DFT results

1. Ag2Ga3 in No. 164: DFT (r2SCAN) electronic DOS in a window of about ±0.2 eV centered on the Fermi energy 0.348 states/eV per atom, second-order elastic constant C11 74.02 GPa, second-order elastic constant C12 84.18 GPa, second-order elastic constant C13 61.51 GPa, second-order elastic constant C33 82.91 GPa, second-order elastic constant C44 -3.36 GPa
2. NbTaMo2 in No. 225: DFT (PBEsol) average volume per atom 16.3 Å3/atom
3. Bi2I5Cl in No. 8: r2SCAN with spin-orbit coupling bandgap computed using r2SCAN with SOC 1.21 eV
4. ZnSiO3 in R-3c: DFT (LDA) me* 0.31 m_e